formula & space group & system & theory & result \\
\hline
Ni3Er2Si5 & Ibam & - & DFT-r2SCAN & modulus of rigidity 83.3 GPa; Young modulus 210 GPa; Poisson's ratio 0.26; mass per unit volume 7.41 g/cc; bulk modulus −V(∂P/∂V) 148 GPa; A^U 0.20 \\
magnesium cyanamide (MgCN2) & R-3m & -2% axial strain in the [11-20] direction & DFT-r2SCAN & softest optical mode frequency at q = 0 (negative if unstable) 260.1 cm^-1; directionally averaged lattice thermal conductivity κ_L at 300 K 29.25 W/m-K; in-plane (⊥ c) lattice thermal conductivity at 300 K 27.84 W/m-K; lattice thermal conductivity (κ_xx + κ_yy + κ_zz)/3 at 300 K with one isotope per element 30.38 W/m-K \\
FeNi6Zn2 & P-62m & - & DFT-r2SCAN & density of states at the Fermi level 0.65 per eV per atom \\
Zn5S2SeTe2 & Cm & -1% biaxial strain in the (001) plane & GW (G0W0@r²SCAN) & calculated direct band gap 2.256 eV \\